How well do first-principles methods describe ErCl3 (C2/m)?

Formation energy
- measured: -998.7 kJ/mol, or -2.588 eV/atom (formation enthalpy, 298 K)
- measured: -231.8 kcal/mol, or -2.513 eV/atom (formation enthalpy, 298 K, solution calorimetry)
- calculated, LAK: -2.689 eV/atom
- calculated, vdW-DF-cx: -2.449 eV/atom
- calculated, BEEF-vdW: -2.452 eV/atom
- calculated, PET-OMat (a learned potential that was trained on PBE), at its own relaxed structure and not DFT's: -2.29 eV/atom
- calculated, SCAN: -2.61 eV/atom
- calculated, LDA: -2.486 eV/atom
- calculated, r²SCAN: -2.623 eV/atom
- calculated, vdW-DF3-opt2: -2.482 eV/atom
- calculated, r²SCAN+D3: -2.679 eV/atom
- calculated, PBE: -2.345 eV/atom
- calculated, PBEsol: -2.354 eV/atom
- calculated, MACE-MPA-0 (a learned potential that was trained on PBE), at its own relaxed structure and not DFT's: -2.299 eV/atom
- calculated, RPBE: -2.298 eV/atom
- calculated, PBE+D3: -2.426 eV/atom

Density
- measured: 3.77 g/cm³ (monoclinic, 298 K, X-ray density)
- calculated, r²SCAN+rVV10: 3.92 g/cm³
- calculated, optB86b-vdW: 3.91 g/cm³
- calculated, vdW-DF3-opt2: 3.95 g/cm³
- calculated, r²SCAN: 3.66 g/cm³